First-principles data

Sc8MgC4 [C2/m] by r²SCAN -> ρλ along the worst axis 63.8 ×10⁻¹⁶ Ω m², transport spin polarization 28 %
Ni3Fe2Sb(PO4)6 [R3] by r2SCAN+U -> nickel 3d density of states at the Fermi energy per eV per nickel atom 0.40, iron 3d density of states at the Fermi energy per eV per iron atom 0.024, antimony 5s density of states at the Fermi energy per eV per antimony atom 0.001, antimony 5p density of states at the Fermi energy per eV per antimony atom 0.001, phosphorus 3p density of states at the Fermi energy per eV per phosphorus atom 0.006, oxygen 2p density of states at the Fermi energy per eV per oxygen atom 0.21
SnP4O12 [Pbcn] by r²SCAN -> theoretical minimum direct band gap with spin-orbit coupling 4.54 eV
Co12Zn2P7 [P-6] by r2SCAN + spin-orbit coupling -> magnetocrystalline anisotropy energy per unit volume -0.15 MJ/m³, magnetocrystalline anisotropy (MCA) -0.070 meV per magnetic atom, spin part of the magnetisation 0.12 T